Simulation summary

Within r²SCAN, Gd2Ge2O7 (C2/m) is found to have a Pugh's ratio B/G of 2.77, a compressional wave velocity of 5.58 km/s, a vt of 2.75 km/s, a Debye velocity of 3.09 km/s, a Debye characteristic temperature of 377 K and a minimum lattice thermal conductivity of 1.0 W m-1 K-1. triclinic C₂H₄N₈O₆ (P1̄, no. 2) was studied in r2SCAN+rVV10, where its Pugh's ratio B/G equals 2.58, its compressional wave velocity equals 3.61 km/s, its vt equals 1.83 km/s, its Debye velocity equals 2.05 km/s, its Debye characteristic temperature equals 280 K and its minimum lattice thermal conductivity equals 0.86 W m-1 K-1.